Calculated properties

We ran r2SCAN + spin-orbit coupling on electrons as charge carriers in ScYF6 [#225] and found that its thermoelectric power at 900 K and a carrier density of 1e+18 cm⁻³ is -851 μV/K, its thermoelectric power at 900 K and a carrier density of 1e+19 cm⁻³ is -653 μV/K, its thermoelectric power at 900 K and a carrier density of 1e+20 cm⁻³ is -454 μV/K and its thermoelectric power at 900 K and a carrier density of 1e+21 cm⁻³ is -255 μV/K.
When a CuSr2F6(0 0 1) slab [#64] (top layer half a plane of F, then 2 F and Sr2Cu) is calculated with DFT-r2SCAN, the calculated surface band gap is 2.41 eV.
When a Ni2Co2Ru3(0001) slab [#166] (14.3 Å film) is calculated with DFT-PBEsol, the calculated electronic band gap is 0.00 eV.
We ran OFR2 on InPt2Sr2 [#71] (remark: doubtful: it includes the strain energy of another functional's geometry) and found that its formation energy from the elements is -0.81 eV/atom.
We ran r2SCAN+rVV10 on Pa2BaRb2S7 [#139] and found that its normalized first moment of the occupied Pa 5f projected density of states about the VBM is -1.40 eV, its electron occupation of the 3p subshell per sulfur atom is 4.6 and its normalized first moment of the occupied S 3p projected density of states about the VBM is -1.78 eV.
We ran DFT-r2SCAN on Li3Nd2HoS6 [C2/m] and found that its average volume per atom is 21.6 Å^3/atom.
We ran HSE06 + spin-orbit coupling on mobile holes (h⁺) in ordered Bi2Te2.5Se0.5 [#12] and found that its thermoelectric power at 300 K and a carrier density of 1e+18 cm⁻³ is -22 μV/K, its thermoelectric power at 300 K and a carrier density of 1e+19 cm⁻³ is -21 μV/K, its thermoelectric power at 300 K and a carrier density of 1e+20 cm⁻³ is -15 μV/K and its thermoelectric power at 300 K and a carrier density of 1e+21 cm⁻³ is 36 μV/K.
When CaMg8Cu4 [I4/mmm] is calculated with DFT-r2SCAN, the electric field gradient V_zz at Ca is -0.22 ×10²¹ V/m², the asymmetry parameter of the electric field gradient at Ca is 0.00, the magnitude of C_Q(Ca) is 0.221 MHz, the highest zero-field quadrupole resonance frequency of the Ca nuclei is 0.047 MHz, the electric field gradient V_zz at Cu is -2.07 ×10²¹ V/m² and the asymmetry parameter of the electric field gradient at Cu is 0.49.
We ran r2SCAN with HSE06 band edges on the point defect H_{i} in yttrium oxytungstate [#19] and found that its full width at half maximum of the emission band at 300 K for hole capture at charge 0 is 0.68 eV.
We ran HSE06 + spin-orbit coupling on MgAgAs-type NiLuSb and found that its undoped electrical conductivity over relaxation time at 300 K is 0.010 ×10¹⁸ per Ω m s, its undoped electrical conductivity over relaxation time at 600 K is 0.52 ×10¹⁸ per Ω m s and its undoped electrical conductivity over relaxation time at 900 K is 2.5 ×10¹⁸ per Ω m s.
When Ga6Ni6La [#71] is calculated with DFT-r2SCAN, the electron occupation of the 4s subshell per gallium atom is 1.2, the normalized first moment of the occupied Ga 4s projected density of states about E_F is -6.66 eV, the electron occupation of the 4p subshell per gallium atom is 2.2 and the normalized first moment of the occupied Ga 4p projected density of states about E_F is -3.94 eV.
We ran DFT-r2SCAN on the (103) surface of CaNi2Si2 [I4/mmm] (ending in Ni over Si) and found that its surface relaxation Δz of the outer Ni atoms (relative to the slab center, outward positive) is -0.31 Å.
We ran DFT-HSE06 on Ag3ZnF8 [Cm] and found that its calculated minimum vertical gap between the valence and conduction bands is 2.25 eV.
When Fe2CoNi [P4/mmm] (on the lattice of Fe2NiPt) is calculated with SevenNet-0 (machine-learned potential), the bulk modulus B is 106 GPa.
We ran DFT-HSE06 on ordered CaBr0.5Cl1.5 [#166] and found that its calculated E_g (monolayer) is 6.91 eV.
We ran DFT-r2SCAN on NaBiO2 [C2/c] and found that its energy above the hull (EAH) is 0.0 meV/atom, its E_coh is 3.74 eV/atom, its density is 7.07 g/cm³ and its formation energy per atom including spin-orbit coupling is -1.385 eV/atom.